Computed values

VTi2O6 (P42/mnm)
functional: HSE06
unit cell volume (Z = 2): 181.6 Å³
volume per atom: 10.09 Å³

chalcopyrite ZnSiSb2
functional: r²SCAN+rVV10
unit cell volume: 433.8 Å³
number of formula units Z: 4

monoclinic In2Ge2O7
functional: MACE-MPA-0+D3(BJ) (machine-learned potential)
unit cell volume: 291.4 Å³
number of atoms in the cell: 22

Te (Pm-3m)
functional: MACE-MPA-0 (machine-learned potential)
unit cell volume: 32.62 Å³
number of atoms in the cell: 1